Within PBEsol+DMFT, Al$_{2}$PtRu (space group P4/mmm) is found to have a Sommerfeld coefficient γ of 1.532 mJ/(mol K²).

Fe$_{7}$Nb$_{2}$ (space group C2/m) (using the Hf$_{2}$Fe$_{7}$ cell parameters) was studied in PBEsol+DMFT, where its Sommerfeld coefficient γ equals 134.46 mJ/(mol K²).

NbTa$_{2}$B$_{4}$ (space group Immm) was studied in PBEsol+DMFT, where its Sommerfeld coefficient γ equals 4.480 mJ/(mol K²).

CrBaS$_{3}$ (space group P6$_{3}$/mmc) was studied in PBEsol+DMFT, where its Sommerfeld coefficient γ equals 19.080 mJ/(mol K²).